Compound  Symmetry  Case  Functional  Remark  Result
L12 AgCu₃(111) surface  Pm3̄m, no. 221  8.6 Å thick film  HSE06  doubtful: it includes the strain energy of another functional's geometry  surface energy γ 1.05 J m⁻²
Co₁₃Pd₃  Amm2, no. 38  -  r2SCAN  -  elastic shear modulus 80 GPa; tensile modulus 212 GPa
O1-NiO₂  P3̄m1, no. 164  -  r2SCAN+U+rVV10  -  formation energy relative to the convex hull 156 meV atom⁻¹; density ρ 5.21 g/cc
Ba₂Nd₂Co₄O₁₁  P2/m, no. 10  -  r2SCAN+U  -  second-order elastic constant C11 243 GPa; second-order elastic constant C12 84.3 GPa; second-order elastic constant C13 81.7 GPa; second-order elastic constant C22 258 GPa; second-order elastic constant C23 120 GPa; second-order elastic constant C33 234 GPa
TbCo₁₂B₆  R3̄m, no. 166  -  r2SCAN  -  EFG Vzz (B) 0.72 ×10²¹ V/m²; EFG asymmetry parameter η at the B site 0.66; B quadrupolar coupling magnitude 0.708 MHz; frequency of the uppermost B NQR line 0.379 MHz
non-crystalline 75ZrO₂·25BaO  -  -  r2SCAN+rVV10  a learned potential made the glass; this method failed its lab check; its conductivities tend to be low  κAF(300 K) 0.766 W m-1 K-1; heat diffusivity at 300 K 0.344 mm²/s
Y₂Zn₂O₅  P3̄m1, no. 164  -  r2SCAN  -  magnetic moment 0.00 Bohr magnetons per atom
RbSb3Se5  P21/c  -  r2SCAN+rVV10  -  electron effective mass at 7° from the a axis 0.32 m₀; electron m* at 7° relative to the a–b plane normal 0.60 m₀; electron effective mass along b 1.7 m₀
ordered Sr₀.₅Ca₀.₅O  R3̄m, no. 166  -  HSE06  -  lattice parameter along the a axis 3.525 Å; unit-cell edge length c 17.31 Å; density ρ 4.271 g/cc; average nearest-neighbor distance ⟨dNN⟩ 2.472 Å; minimum first-shell distance around Sr 2.541 Å; first-shell Sr bond distance (max.) 2.541 Å
V₅Mo₂Rh  I4/mmm, no. 139  -  r2SCAN  -  C_abs/V of a small sphere in water (400–700 nm) 9.4 μm²/μm³; C_abs/V of a small sphere in water (700–1350 nm) 3.2 μm²/μm³
VCl2F2  P2/c  -  r2SCAN+U+rVV10  -  me* 5.00 m₀
BaY(BO₃)₂  R3̄, no. 148  -  r2SCAN  -  bandwidth of hyperbolic dispersion 0.03 eV; average interband ε₂ between 800 and 2500 nm 2.1
defect chalcopyrite ZnGa₂Te₄  -  neutral point defect V_Te, tellurium-rich environment  r2SCAN+rVV10  -  formation energy before relaxation 3.36 eV; total magnetic moment change ΔM 0.0 μB
RbKAuAs  P21/m  -  r2SCAN+D3(BJ)-ATM  doubtful  total (electronic + ionic) dielectric constant 10.8
MnF₄  I4₁md, no. 109  -  r2SCAN+U  -  cell volume per atom 11.4 Å3/atom
Mg₃CrN₃  Cmcm, no. 63  -  r2SCAN shifted to the HSE06 gap  -  calculated absorption edge offset above Eg 0.01 eV; direct absorption edge (α = 10 μm⁻¹) 1.93 eV; maximum theoretical PV efficiency for a 0.5-micrometer-thick absorber (direct absorption only) 30.0 %
Li₃MgMnAl₃O₈  R3̄m, no. 166  -  r2SCAN+U  -  magnetic moment 0.00 Bohr magnetons per atom
Ba₈AgBi₅  I4̄, no. 82  -  r2SCAN+rVV10  -  conduction-band effective mass parallel to the ab plane 8.2 m₀; me* along c 0.55 m₀
C₁₀H₁₀ClNO₃  P2₁, no. 4  -  r2SCAN+rVV10  -  ratio of bulk to shear moduli (K/G) 2.70; longitudinal speed of sound 3.68 km/s; sound velocity vT (shear mode) 1.83 km/s; average sound speed v_avg 2.06 km/s; Debye temperature 291 K; minimum lattice thermal conductivity κ_min 0.92 W m-1 K-1
FeCoIrGa  F4̄3m, no. 216  -  r2SCAN  -  wavelength of the dip in reflectivity 430 nm; dip reflectivity R_dip 47 %
Ti₂InZn  P4/mmm, no. 123  -  r2SCAN  -  bulk resistivity at room temperature 45.4 uOhm cm
SrZn₂Sb₂  P3̄m1, no. 164  point defect V_Sb, under the most favorable growth conditions for the defect  r2SCAN+rVV10 with HSE06 band edges  further charges may be stable  midgap formation energy 2.08 eV
antiperovskite La₃SnC  -  -  r2SCAN+rVV10  -  cell volume per atom 28.1 Å3/atom
FeNi2Ge2As  Pnma  -  r2SCAN  -  magnetic moment 0.00 Bohr magnetons per atom
Sr₂AgSn  P4/mmm, no. 123  -  r2SCAN  -  ρλ product along the least favorable axis 73.5 ×10⁻¹⁶ Ω m²
KAgZn₃O₄  Cm, no. 8  -  r2SCAN  -  me* 0.26 m₀
K₂TlCrBr₆  P2₁/c, no. 14  -  HSE06  -  calculated bandgap energy 2.58 eV
SrSn₆Bi₂  C2/m, no. 12  -  r2SCAN+rVV10  -  Fermi-level density of states 0.33 per eV per atom
SrSnSe₂  P2₁/m, no. 11  -  r2SCAN+rVV10  -  conduction-band effective mass along a 0.15 m₀; electron effective mass along b 0.27 m₀; me* along c 7.5 m₀
AgAu3  I4/mmm  -  r2SCAN  -  Fermi-level density of states 0.26 per eV per atom
C-type VP₃O₉  -  -  r2SCAN+U  -  compression modulus 56 GPa
Ta₂CoNiSi₄  Pm, no. 6  -  r2SCAN  -  ⟨dNN⟩ (Ta site, 16-fold coordination) 2.917 Å